Calculated properties

Compound  Symmetry  Case  Theory  Remark  Result
MgMnSb₂S₄Br₂  C2/m  -  r²SCAN+rVV10  -  average volume per atom 23.0 Å^3/atom
NiAs-type titanium(II) telluride  -  under 3 GPa pressure  rSCAN  -  average DOS within approximately ±0.2 eV of the Fermi level 0.646 states/eV per atom; mean Fermi velocity ⟨v_F⟩ 2.165 10⁵ m/s
amorphous Al56P24Si13La7 oxide  -  -  r²SCAN+rVV10  a learned potential made the glass; this method failed its lab check; its conductivities tend to be low  vibrational thermal conductivity at 600 K in the Allen–Feldman model 1.11 W/(m K)
NaPr₂OsO₆  P2₁/c  -  r²SCAN  -  maximum sphere-projected spin moment m_s without 4f moments 1.37 μ_B; relative energy of the lowest-lying non-altermagnetic spin structure (lowest altermagnet taken as zero) -0.6 meV per magnetic atom
Au2CuSi  P4/mmm  -  sX-LDA  -  average DOS within approximately ±0.2 eV of the Fermi level 0.238 states/eV per atom; mean Fermi velocity ⟨v_F⟩ 11.27 10⁵ m/s
RbMnHP₃O₁₀  C2  -  r²SCAN+U  -  nearest-neighbour bond length d(H–O) 1.20 Å; nearest-neighbour bond length d(P–O) 1.49 Å; nearest-neighbour bond length d(Mn–O) 1.92 Å; nearest-neighbour bond length d(Rb–O) 2.98 Å
ScZr  P6̄m2  -  r²SCAN  -  rigidity modulus 41 GPa; modulus of elasticity 104 GPa
Y6Ge3S14  P3  electrons  r²SCAN+SOC  -  thermopower at 900 K for a doping level of 1e+18 cm⁻³ -706 μV/K; thermopower at 900 K for a doping level of 1e+19 cm⁻³ -510 μV/K; thermopower at 900 K for a doping level of 1e+20 cm⁻³ -313 μV/K; thermopower at 900 K for a doping level of 1e+21 cm⁻³ -124 μV/K